Simulation summary

| Crystal | Space group | System | Functional | Remark | Result |
|---|---|---|---|---|---|
| silver oxide | #72 | - | r2SCAN | - | splitting of the top two valence bands 0.29 eV |
| Sr₆RhPt | #163 | - | r2SCAN | - | density of states at the Fermi level 0.59 per eV per atom |
| silicon barium oxide glass (Ba/(Si+Ba) = 0.11) | - | - | r²SCAN+rVV10 | a learned potential made the glass | density ρ 2.68 g/cm3 |
| RhSbSe | #198 | - | r2SCAN | - | bulk-to-shear modulus ratio 1.63; longitudinal sound velocity 5.16 km s⁻¹; transverse acoustic velocity 3.00 km s⁻¹; average sound speed v_avg 3.33 km s⁻¹; θ_D 364 K; amorphous limit of the lattice thermal conductivity 0.84 W/mK |
| (201) Zr₃TaN₂ surface | #63 | - | r2SCAN | - | work function φ 3.07 eV |
| SrGa4 | I4/mmm | (112) surface, ending in Ga over SrGa2 | r2SCAN | - | mean of the two principal surface stresses (tension positive) 2.3 N/m |
| BiNiTaO₆ | #102 | - | r²SCAN+U | - | m_e* 1.40 mₑ |
| Ti₃VC₂Sb₂ | #156 | - | r2SCAN | - | reflectance dip wavelength 440 nm; minimum reflectance of the dip 38 % |
| CaBi6O4(PO4)4 | P-1 | holes | HSE06 + SOC | The holes are so heavy that they may hop rather than move in bands, which the calculation assumes | Seebeck coefficient at 600 K and a carrier concentration of 1e+18 cm⁻³ 778 μV/K; Seebeck coefficient at 600 K and a carrier concentration of 1e+19 cm⁻³ 579 μV/K; Seebeck coefficient at 600 K and a carrier concentration of 1e+20 cm⁻³ 381 μV/K; Seebeck coefficient at 600 K and a carrier concentration of 1e+21 cm⁻³ 183 μV/K |
| ScPd₂Au₈ | #12 | - | r2SCAN | - | ω_p 4.42 eV; Fermi-surface rms average of v_F 5.71 ×10⁵ m/s; product of resistivity and mean free path 15.3 ×10⁻¹⁶ Ω m²; lowest plasma frequency ω_p 4.08 eV; maximum Drude plasma frequency 4.66 eV; resistivity scaling figure of merit ρλ for the best axis 13.5 ×10⁻¹⁶ Ω m² |
| K4IO5 | I4 | - | r2SCAN | - | energy above the convex hull 67 meV per atom; cohesive energy 3.17 eV/atom; density ρ 3.38 g/cm3; formation enthalpy with spin-orbit coupling -1.277 eV/atom |
| RuGe | #221 | - | PBEsol+DMFT | - | largest screened d-shell local moment in the paramagnetic phase 0.000 Bohr magnetons; max. instantaneous d moment 1.444 Bohr magnetons; quasi-particle mass in units of the bare band mass 1.089 |
| Nb2AuC | P63/mmc | +1% biaxial strain in the (11-20) plane | PBEsol+DMFT | - | largest screened d-shell local moment in the paramagnetic phase 0.075 Bohr magnetons; max. instantaneous d moment 1.695 Bohr magnetons; quasi-particle mass in units of the bare band mass 1.076 |
| TiAu6Al2 | Fmmm | - | r2SCAN | - | interband part of Im ε(ω) at a photon energy of 0.5 eV 17; interband part of Im ε(ω) at a photon energy of 0.75 eV 25; interband part of Im ε(ω) at a photon energy of 1 eV 30; interband part of Im ε(ω) at a photon energy of 1.25 eV 27; interband part of Im ε(ω) at a photon energy of 1.5 eV 28; interband part of Im ε(ω) at a photon energy of 2 eV 26 |
| Cu₇V₆O₁₉ | #2 | - | HSE06 | - | calculated energy band gap 1.68 eV |
| CuScSnSeS₂ | #63 | - | r2SCAN | - | first-order pressure coefficient of the electronic gap -42.5 meV/GPa; calculated bandgap volume deformation potential α_V 2.43 eV; calculated slope of the minimum direct gap vs. ln(V/V_0) -1.19 eV; bulk modulus of elasticity 57.2 GPa |